DFT-r2SCAN run on Cr3Se3S (space group Cm) finished: 44 component of the elastic stiffness tensor in Voigt notation = 32.7 GPa, 55 component of the elastic stiffness tensor in Voigt notation = 31.1 GPa, 66 component of the elastic stiffness tensor in Voigt notation = 38.9 GPa, 15 component of the elastic stiffness tensor in Voigt notation = -4.3 GPa, 25 component of the elastic stiffness tensor in Voigt notation = -4.7 GPa, 35 component of the elastic stiffness tensor in Voigt notation = -5.7 GPa
DFT-r2SCAN run on Zn6Ga2Al (space group P-1) finished: 11 component of the elastic stiffness tensor in Voigt notation = 108 GPa, 12 component of the elastic stiffness tensor in Voigt notation = 69.3 GPa, 13 component of the elastic stiffness tensor in Voigt notation = 57.1 GPa, 22 component of the elastic stiffness tensor in Voigt notation = 136 GPa, 23 component of the elastic stiffness tensor in Voigt notation = 78.2 GPa, 33 component of the elastic stiffness tensor in Voigt notation = 89.4 GPa
DFT-r2SCAN run on Y4Rh4Ga (space group C2/m) finished: 44 component of the elastic stiffness tensor in Voigt notation = 27.9 GPa, 55 component of the elastic stiffness tensor in Voigt notation = 45.9 GPa, 66 component of the elastic stiffness tensor in Voigt notation = 34.9 GPa, 15 component of the elastic stiffness tensor in Voigt notation = 5.7 GPa, 25 component of the elastic stiffness tensor in Voigt notation = -5.6 GPa, 35 component of the elastic stiffness tensor in Voigt notation = -2.8 GPa
DFT-r2SCAN run on SmMgTl (space group P-62m) finished: 11 component of the elastic stiffness tensor in Voigt notation = 103 GPa, 12 component of the elastic stiffness tensor in Voigt notation = 27.9 GPa, 13 component of the elastic stiffness tensor in Voigt notation = 38.8 GPa, 33 component of the elastic stiffness tensor in Voigt notation = 103 GPa, 44 component of the elastic stiffness tensor in Voigt notation = 54.9 GPa
DFT-r2SCAN run on MgWO4 (magnesium tungsten oxide) (space group Pbcn) finished: 11 component of the elastic stiffness tensor in Voigt notation = 197 GPa, 12 component of the elastic stiffness tensor in Voigt notation = 83.2 GPa, 13 component of the elastic stiffness tensor in Voigt notation = 84.0 GPa, 22 component of the elastic stiffness tensor in Voigt notation = 196 GPa, 23 component of the elastic stiffness tensor in Voigt notation = 74.1 GPa, 33 component of the elastic stiffness tensor in Voigt notation = 250 GPa
DFT-r2SCAN run on CuCrSnSe4 (space group Imma) finished: 11 component of the elastic stiffness tensor in Voigt notation = 120 GPa, 12 component of the elastic stiffness tensor in Voigt notation = 37.4 GPa, 13 component of the elastic stiffness tensor in Voigt notation = 53.0 GPa, 22 component of the elastic stiffness tensor in Voigt notation = 127 GPa, 23 component of the elastic stiffness tensor in Voigt notation = 56.4 GPa, 33 component of the elastic stiffness tensor in Voigt notation = 108 GPa
DFT-r2SCAN run on LaYAu3 (space group Cmcm) finished: 44 component of the elastic stiffness tensor in Voigt notation = 17.2 GPa, 55 component of the elastic stiffness tensor in Voigt notation = 30.4 GPa, 66 component of the elastic stiffness tensor in Voigt notation = 12.2 GPa
DFT-r2SCAN run on TiNb4V (space group P-1) finished: 44 component of the elastic stiffness tensor in Voigt notation = 29.3 GPa, 55 component of the elastic stiffness tensor in Voigt notation = 32.0 GPa, 66 component of the elastic stiffness tensor in Voigt notation = 22.4 GPa, 14 component of the elastic stiffness tensor in Voigt notation = -5.4 GPa, 15 component of the elastic stiffness tensor in Voigt notation = 4.2 GPa, 16 component of the elastic stiffness tensor in Voigt notation = -8.8 GPa